Calculated properties

crystal	symmetry	functional	log moment slope with log volume	hydrostatic bulk modulus [GPa]
TiMnRuAl	F-43m	r2SCAN meta-GGA	1.95	139